* La6Si2AsTe3 (C2/m): r²SCAN+rVV10 intensity reflection coefficient at 450 nm 34 %, intensity reflection coefficient at 550 nm 32 %, intensity reflection coefficient at 633 nm 28 %, intensity reflection coefficient at 650 nm 28 %
* Hf3MnB7 (Cmcm): r2SCAN g(EF) 0.20 per eV per atom
* ordered AgI0.8Cl0.2 (R3m): r²SCAN+rVV10 shifted to the HSE06 gap ordinary-ray index of refraction at a wavelength of 589 nm 2.25, refractive index nc at 589 nm 2.26
* goethite (FeO(OH)) (Pnma): Boltzmann equation in r²SCAN+rVV10 proportion of κL due to wave-like phonon tunnelling at 300 K (Boltzmann equation, r2SCAN) 2.54 %, r2SCAN+vdW average phonon linewidth-to-frequency ratio at 300 K 2.1 %
* SrCa3Ag (P21/m): r2SCAN distance between the nearest calcium and silver atoms 3.05 angstrom, distance between the nearest strontium and silver atoms 3.32 angstrom
* BaS3 (P-421m), at 300 K: r²SCAN+rVV10 50% quantile of the κL-weighted phonon frequency distribution 37 cm⁻¹, 90% quantile of the κL-weighted phonon frequency distribution 85 cm⁻¹
* Sr8MgAu2 (C2/m): r2SCAN enthalpy of formation -0.28 eV/atom
* Zr3Co3Tl (Cmcm): r2SCAN enthalpy of formation -0.11 eV/atom
* anorthite (CaAl2Si2O8) (P-1), B on Si's site, site 2i at 0.4 0.76 0.45: r²SCAN with HSE06 band edges (remark: further charges may be stable) acceptor ionization energy (0/-) 2.12 eV, Ec − ε(0/-) 4.61 eV
* In8NAs7 (R3): PBEsol cell volume per atom 23.8 Å³ per atom
* Ge(001) covered by WGe2: r2SCAN interfacial energy per unit area (γ_int) 1.14 J m-2
* ZnGa4Sn (C2/m): r2SCAN width of the hyperbolic region 0.00 eV, avg. Im ε_inter for λ from 800 to 2500 nm 110
* BaCa2Sn (Cmcm): r2SCAN stiffness coefficient c44 9.2 GPa, stiffness coefficient c55 26.7 GPa, stiffness coefficient c66 20.3 GPa
* Sr4AlMoO8 (Cmmm): r²SCAN+U net magnetic moment μ 0.00 μ_B/atom
* SrPb3Zr4Se12 (Pm): sX-LDA (remark: doubtful: it includes the strain energy of another functional's geometry) ΔH_mix relative to SrZrSe3 (Pnma) and PbZrSe3 (Pnma) 9.087 meV per atom
* Ni2CdZn2Se5 (I-4m2): PBEsol electronic density of states near the Fermi level (within about 0.2 eV) 0.557 states/eV per atom
* amorphous Al2O3–SiO2–SrO (40.8 mol% Al2O3, 31 mol% SiO2, 28.2 mol% SrO): r²SCAN+rVV10 (remark: a learned potential made the glass; this method failed its lab check; its conductivities tend to be low) Allen-Feldman thermal conductivity at 100 K 0.426 W/(m K), Allen-Feldman thermal conductivity at 150 K 0.601 W/(m K), Allen-Feldman thermal conductivity at 200 K 0.725 W/(m K), Allen-Feldman thermal conductivity at 250 K 0.814 W/(m K), Allen-Feldman thermal conductivity at 400 K 0.965 W/(m K), Allen-Feldman thermal conductivity at 500 K 1.02 W/(m K)
* RbBrF2 (R-3m): r2SCAN hole eff. mass (ab plane) 5.3 m_e, hole mass parallel to the c-axis 6.9 m_e
* baddeleyite-type NbON (P21/c), interstitial O: r²SCAN with HSE06 band edges ε(4+/3+) − Ev 0.87 eV, Ec − ε(4+/3+) 1.89 eV, ε(3+/2+) − Ev 0.92 eV, Ec − ε(3+/2+) 1.84 eV
* ordered ZrSnS3.5Se0.5 (Pm), 2D form, 1 layer: r²SCAN+D3(BJ) energy of cleavage 0.30 J m-2
* Y4OsCl4 (C2/c): r²SCAN+rVV10 calculated bandgap 0.86 eV
* C14H20O2 (P-1): r²SCAN+rVV10 C 2p electron count per atom (filled states) 2.9, occupied C 2p band center relative to the valence band maximum -4.12 eV, H 1s electron count per atom (filled states) 0.7, occupied H 1s band center relative to the valence band maximum -4.59 eV, O 2p electron count per atom (filled states) 4.7, occupied O 2p band center relative to the valence band maximum -3.81 eV
* Sr3Rh2O6 (R-3c): r2SCAN ⟨q_Bader⟩(Sr) 1.59 e, ⟨q_Bader⟩(Rh) 1.18 e, ⟨q_Bader⟩(O) -1.19 e
* Cs2Pb2I5Br (Amm2): r²SCAN+rVV10 energy above the ground-state hull 32 meV per atom, atomization energy per atom 2.86 eV/atom, calculated density 5.04 g/cc, ΔHf (incl. SOC) -1.158 eV/atom